r2SCAN with HSE06 band edges run on CaAl4S7 (Pmn21), Ca vacancy (remark: further charges may be stable) finished: emission bandwidth at 300 K for electron capture by a center of charge -1 = 0.38 eV
DFT-r2SCAN run on Ca-La-Ir-Rh compound CaLaIr3Rh (R-3m) finished: calculated bandgap energy = 0.00 eV
r2SCAN+U run on FeP2TeO8 (P-1) finished: Fe-site V_zz = 12.8 ×10²¹ V/m², quadrupole asymmetry parameter for iron = 0.40, Te-site V_zz = -41.5 ×10²¹ V/m², quadrupole asymmetry parameter for tellurium = 0.12
DFT-r2SCAN run on ZnGe13Si17P (Pm) finished: ρλ figure of merit along the worst transport axis = 716 ×10⁻¹⁶ Ω m²
DFT-r2SCAN run on NaMgAlS3O12 (R3c) finished: atomic volume = 12.2 Å³/atom
DFT-r2SCAN run on AuSrBaGeSi2 (Fmmm) finished: formation enthalpy = -0.68 eV/atom
PET-OMAD-S (machine-learned potential) run on Sc-Ag compound ScAg5 (P-62m) finished: min. optical phonon freq. at Γ (imag. as negative) = 71.34 cm-1
r2SCAN+rVV10 run on Cs3CdIn3Br8 (cesium cadmium indium bromide) (R-3m) finished: E_hull = 98 meV per atom, cohesive energy = 2.82 eV/atom, ρ = 3.96 g cm⁻³
DFT-r2SCAN run on Hf-Mn-Al compound Hf5Mn4Al (P4/mmm) finished: bare plasma frequency ω_pl = 2.63 eV, rms Fermi velocity ⟨v_F²⟩^(1/2) = 2.56 ×10⁵ m/s, λ × ρ_0 = 19.6 ×10⁻¹⁶ Ω m², minimum plasma energy ħω_p = 0.95 eV, maximum plasma frequency = 3.15 eV, ρ_0λ along the best axis = 13.9 ×10⁻¹⁶ Ω m²
DFT-r2SCAN run on MgSiO3 post-perovskite (Cmcm), uniaxial strain ∥ [010]: +2% finished: a-axis lattice constant = 2.683 Å, b = 9.261 Å, unit-cell parameter c = 6.624 Å, ρ = 4.051 g cm⁻³, ⟨d_NN⟩ = 1.848 Å, shortest Mg–neighbor distance in the first coordination shell = 2.041 Å [observed: unstrained MgSiO3 (phase not stated): density 3.16 g/cm³]
DFT-r2SCAN run on Y2ScSi2 (yttrium scandium silicide) (P4/mbm) finished: DOS at E_F = 0.54 per eV per atom
DFT-r2SCAN run on AuAs (gold arsenide) (P42/mmc) finished: interband imaginary permittivity ε″ at 3 eV = 12, interband imaginary permittivity ε″ at 5 eV = 7.2
DFT-r2SCAN run on Sc8PtIn3 (P63mc) finished: density of states at the Fermi energy including spin-orbit interaction = 0.43 per eV per atom
r2SCAN+rVV10 run on C14H11FN2OS (P-1) finished: carbon 2p occupation number per atom = 2.7, occupied C 2p band center relative to the valence band maximum = -5.04 eV, hydrogen 1s occupation number per atom = 0.6, occupied H 1s band center relative to the valence band maximum = -6.24 eV, oxygen 2p occupation number per atom = 4.6, occupied O 2p band center relative to the valence band maximum = -3.94 eV
r2SCAN + SOC run on Ag3NbSe2S2 (Cmm2), electrons finished: maximum S²σ/τ at 300 K = 13 ×10¹⁰ W/(m K² s), maximum S²σ/τ at 600 K = 21 ×10¹⁰ W/(m K² s), maximum S²σ/τ at 900 K = 21 ×10¹⁰ W/(m K² s)
DFT-r2SCAN run on Ta-Mn-In compound Ta6MnIn (Pm-3) finished: tantalum 5d occupation number per atom = 4.1, band center ε_5d − E_F of occupied Ta states = -2.08 eV, manganese 3d occupation number per atom = 5.5, band center ε_3d − E_F of occupied Mn states = -2.70 eV, indium 5s occupation number per atom = 1.0, band center ε_5s − E_F of occupied In states = -7.16 eV